Simulation summary

- Bi₄Se₃Te₃ in C2/m: r²SCAN+D3(BJ) volume of the unit cell (20 atoms) 641.0 Å³
- calcium iridium oxide (CaIr₂O₅) in Cmc2₁: r2SCAN volume of the unit cell (Z = 4) 366.1 Å³, volume per atom 11.44 Å³
- calcium zirconium fluoride (Ca₅Zr₃F₂₂) in P2₁2₁2: r2SCAN volume of the unit cell (Z = 2) 730.2 Å³
- CuGaAsF in I2₁2₁2₁: PBE volume of the unit cell 344.5 Å³, number of formula units Z 4
- otavite (CdCO₃) in R-3c: MACE-MPA-0 (machine-learned potential) volume of the unit cell (hexagonal axes) 359.4 Å³, number of formula units Z 6, volume per atom 11.98 Å³
- LaAu2Al3 in C2/m: r2SCAN volume of the unit cell (Z = 6) 719.6 Å³
- Ni4TlPb4Bi8 in Pm: r2SCAN volume of the unit cell 505.4 Å³, number of atoms in the cell 17
- indium aluminum nitride (InAl₂N₃) in Imm2: PBE volume of the unit cell 146.4 Å³, number of atoms in the cell 12